Q: What does SevenNet-l3i5 (machine-learned potential) give for AgAl4 [R-3m]?
A: The unit cell volume (hexagonal axes, 15 atoms) is 251.9 Å³.

Task: estimate the rVV10 result for zirconium silicon sulfide [P4/nmm].
Answer: unit cell volume (6 atoms) 105.2 Å³

Task: estimate the GGA-PBEsol result for ordered Nb0.5Ta0.5Si2 [Amm2].
Answer: unit cell volume (12 atoms) 177.0 Å³

Q: What does r²SCAN give for Rb4U5O15 [P4/mmm]?
A: The unit cell volume (24 atoms) is 398.4 Å³.

Task: estimate the GGA-PBEsol result for Ta4GaTeSe3S4 [R3m].
Answer: unit cell volume (hexagonal axes) 836.5 Å³ and number of formula units Z 3

Task: estimate the GGA-PBEsol result for antifluorite magnesium germanide [Fm-3m].
Answer: unit cell volume 257.9 Å³ and number of formula units Z 4

Q: What does GFN1-xTB (tight binding) give for Al2AsP [P-4m2]?
A: The unit cell volume is 85.79 Å³ and the number of formula units Z is 1.

Q: What does HSE give for C54 RuAl2?
A: The unit cell volume is 327.0 Å³, the number of atoms in the cell is 24 and the volume per atom is 13.63 Å³.

Task: estimate the GGA-PBEsol result for TiVAlN [P-6m2].
Answer: unit cell volume (8 atoms) 96.89 Å³ and volume per atom 12.11 Å³

Q: What does rVV10 give for As4Sb4TeSe5 [P2/m]?
A: The unit cell volume is 382.2 Å³ and the number of formula units Z is 1.

Task: estimate the HSE06+D3 result for HfSSe [Cm].
Answer: unit cell volume 437.0 Å³ and number of atoms in the cell 18

Task: estimate the WC result for LaScO2S [P4mm].
Answer: unit cell volume 89.55 Å³ and number of atoms in the cell 5

Q: What does CHGNet 0.3.0 (machine-learned potential) give for AlBP2 [Pm]?
A: The unit cell volume is 188.7 Å³, the number of atoms in the cell is 12 and the volume per atom is 15.72 Å³.

Q: What does r²SCAN give for Sn3Si2GeO12 [P2]?
A: The unit cell volume (Z = 1) is 252.9 Å³.

Task: estimate the GGA-PBE result for lutetium niobate [P-4m2].
Answer: unit cell volume 69.15 Å³ and number of atoms in the cell 6

Task: estimate the SevenNet-l3i5 (machine-learned potential) result for In2CO [P-6m2].
Answer: unit cell volume (Z = 1) 63.01 Å³ and volume per atom 15.75 Å³

Task: estimate the r2SCAN+rVV10 result for Cd3SeS2 [Fdd2].
Answer: unit cell volume (96 atoms) 2506 Å³ and volume per atom 26.10 Å³

Task: estimate the GGA-PBEsol result for TaNbCN [P4/mmm].
Answer: unit cell volume 42.87 Å³, number of formula units Z 1 and volume per atom 10.72 Å³

Task: estimate the HSE12 result for molybdenum mononitride [Pnma].
Answer: unit cell volume (8 atoms) 78.39 Å³

Task: estimate the HSE result for Ti3AlN2 MAX phase.
Answer: unit cell volume (Z = 2) 140.0 Å³ and volume per atom 11.66 Å³

Q: What does PBE+U give for NaLi3Ni4O8 [C2/m]?
A: The unit cell volume (32 atoms) is 287.4 Å³.

Q: What does HSE06+D3 give for alpha-germanium monosulfide?
A: The unit cell volume (Z = 4) is 169.6 Å³.

Q: What does vdW-DF-cx give for scheelite hafnium germanate?
A: The unit cell volume (Z = 4) is 247.4 Å³ and the volume per atom is 10.31 Å³.

Q: What does r2SCAN+rVV10 give for VWTe4 [Cm]?
A: The unit cell volume (12 atoms) is 299.9 Å³.

Q: What does r2SCAN+rVV10 give for GeSH2 [Cm]?
A: The unit cell volume is 150.4 Å³ and the number of atoms in the cell is 8.

Task: estimate the HSE result for SnGe3Si6 [R3m].
Answer: unit cell volume (hexagonal axes) 666.9 Å³, number of atoms in the cell 30 and volume per atom 22.23 Å³

Q: What does r²SCAN give for G-phase Ti6Ni16Si7?
A: The unit cell volume (116 atoms) is 1362 Å³ and the volume per atom is 11.74 Å³.

Task: estimate the r²SCAN result for AlSiC2 [P-3m1].
Answer: unit cell volume (8 atoms) 84.80 Å³ and volume per atom 10.60 Å³

Q: What does r²SCAN give for HfTi4N6 [Cmcm]?
A: The unit cell volume (44 atoms) is 441.8 Å³ and the volume per atom is 10.04 Å³.

Q: What does r²SCAN give for Ti4NH [I41md]?
A: The unit cell volume is 297.6 Å³ and the number of formula units Z is 4.

Q: What does PET-OMat-S+D3(BJ) (machine-learned potential) give for WMo3S5Se3 [Pm]?
A: The unit cell volume is 220.8 Å³, the number of formula units Z is 1 and the volume per atom is 18.40 Å³.

Task: estimate the optPBE-vdW result for Ti3Cu3SiGe2 [P-62m].
Answer: unit cell volume 131.0 Å³ and number of atoms in the cell 9